Simulation summary

Task: estimate the DFT-r2SCAN result for iridium-193 Mössbauer spectra of IrAg<sub>2</sub>KF<sub>8</sub> (space group #10).
Answer: Ir isomer shift relative to Ir metal -1.48 mm/s

Q: What does DFT-r2SCAN give for iridium-193 Mössbauer spectra of Cu<sub>4</sub>IrZr<sub>5</sub> (space group #123)?
A: The Ir isomer shift relative to Ir metal is 1.85 mm/s.

Task: estimate the DFT-r2SCAN result for iridium-193 Mössbauer spectra of Ir<sub>2</sub>Ru<sub>6</sub>Cr (space group #12).
Answer: Ir isomer shift relative to Ir metal 1.03 mm/s

Task: estimate the DFT-r2SCAN result for iridium-193 Mössbauer spectra of Ga<sub>2</sub>Ir<sub>2</sub>Na (space group #127).
Answer: Ir isomer shift relative to Ir metal -0.31 mm/s

Q: What does DFT-r2SCAN give for iridium-193 Mössbauer spectra of IrVSi (space group #62)?
A: The Ir isomer shift relative to Ir metal is 0.53 mm/s.

Task: estimate the DFT-r2SCAN result for iridium-193 Mössbauer spectra of IrRh<sub>4</sub>Cr (space group #65).
Answer: Ir isomer shift relative to Ir metal 1.08 mm/s

Q: What does DFT-r2SCAN give for iridium-193 Mössbauer spectra of AlIrCaSi<sub>2</sub> (space group #119)?
A: The Ir isomer shift relative to Ir metal is 0.02 mm/s.

Task: estimate the DFT-r2SCAN result for iridium-193 Mössbauer spectra of Ir<sub>4</sub>WMg<sub>3</sub> (space group #123).
Answer: Ir isomer shift relative to Ir metal 0.18 mm/s

Task: estimate the DFT-r2SCAN result for iridium-193 Mössbauer spectra of IrRuScY (space group #216).
Answer: Ir isomer shift relative to Ir metal 1.31 mm/s and quadrupole splitting (QS) at the Ir site 0.00 mm/s

Task: estimate the DFT-r2SCAN result for iridium-193 Mössbauer spectra of ZnIr<sub>2</sub>Sc<sub>2</sub> (space group #71).
Answer: Ir isomer shift relative to Ir metal 1.57 mm/s

Task: estimate the r²SCAN+rVV10 result for iridium-193 Mössbauer spectra of IrO<sub>9</sub>Se<sub>3</sub> (space group #9).
Answer: Ir isomer shift relative to Ir metal 0.27 mm/s

Task: estimate the DFT-r2SCAN result for iridium-193 Mössbauer spectra of Sn<sub>3</sub>IrMg (space group #12).
Answer: Ir isomer shift relative to Ir metal -0.06 mm/s

Q: What does DFT-r2SCAN give for iridium-193 Mössbauer spectra of IrAc<sub>2</sub>LiO<sub>6</sub> (space group #14)?
A: The Ir isomer shift relative to Ir metal is 0.12 mm/s.

Task: estimate the DFT-r2SCAN result for iridium-193 Mössbauer spectra of IrAlBiO<sub>6</sub> (space group #163).
Answer: Ir isomer shift relative to Ir metal 0.69 mm/s

Task: estimate the DFT-r2SCAN result for the 193Ir Mössbauer spectrum of Ca3Ir2Ga4 (space group C2/m).
Answer: Ir isomer shift relative to Ir metal 0.44 mm/s

Q: What does DFT-r2SCAN give for iridium-193 Mössbauer spectra of ordered TaMnIrGa<sub>0.5</sub>Al<sub>0.5</sub> (space group #115)?
A: The Ir isomer shift relative to Ir metal is 0.76 mm/s.

Q: What does DFT-r2SCAN give for the 193Ir Mössbauer spectrum of Ba2NiIrGa6 (space group R-3m)?
A: The Ir isomer shift relative to Ir metal is -0.03 mm/s.

Task: estimate the DFT-r2SCAN result for the 193Ir Mössbauer spectrum of FeIr2 (space group I4/mmm).
Answer: Ir isomer shift relative to Ir metal 0.30 mm/s

Q: What does DFT-r2SCAN give for the 193Ir Mössbauer resonance in Co2 Cu1 Hf4 Ir1 (space group No. 166)?
A: The Ir isomer shift relative to Ir metal is 1.98 mm/s.

Task: estimate the DFT-r2SCAN result for iridium-193 Mössbauer spectra of IrLa<sub>4</sub>Ca (space group #11).
Answer: Ir isomer shift relative to Ir metal 3.00 mm/s

Task: estimate the DFT-r2SCAN result for iridium-193 Mössbauer spectra of GaIr<sub>2</sub>LaCa (space group #44).
Answer: Ir isomer shift relative to Ir metal 1.16 mm/s

Task: estimate the DFT-r2SCAN result for iridium-193 Mössbauer spectra of Ir<sub>2</sub>WTi<sub>3</sub> (space group #65).
Answer: Ir isomer shift relative to Ir metal 1.32 mm/s